DFT results

Ti2NiO5 [Cmcm] / r2SCAN+U / EFG Vzz (Ni) 3.13 ×10²¹ V/m² / ηQ(Ni) 0.87 / magnitude of e²qQ/h at the Ni site 12.3 MHz / highest-frequency Ni NQR line 6.87 MHz / EFG Vzz (Ti) 1.61 ×10²¹ V/m² / ηQ(Ti) 0.36
C10H10N2O4 [P-1] / r2SCAN+rVV10 / energy above the convex hull 298 meV per atom / cohesion energy 4.93 eV per atom / mass per unit volume 1.50 g/cm^3